First-principles data

[PBEsol+DMFT] W2RhAl in I4/mmm: electronic heat capacity coefficient γ = 6.616 mJ/(mol K²)
[r²SCAN] tetragonal La2MnPd4As3 in P-4m2, no. 115: energy above hull = 87 meV/atom, cohesive energy = 4.56 eV/atom, states at Fermi level = 0.44 per eV per atom, unenhanced Sommerfeld coefficient = 10.3 mJ/(mol K²), density = 8.32 g/cm³